Computed values

formula; symmetry; method; formation energy per atom [eV/atom]
SrCaAuCu; Amm2; r2SCAN+SOC; -0.47
BaMgGe; P2_13; DFT (r2SCAN); -0.56